DFT results

formula  space group  system  theory  first-shell Cu bond distance (max.) [angstrom]  mean lateral strain ε_lat [%]
CuIr3  Cmmm, #65  uniaxial [100] strain of +2.4%  DFT (PBEsol)  2.720  -0.748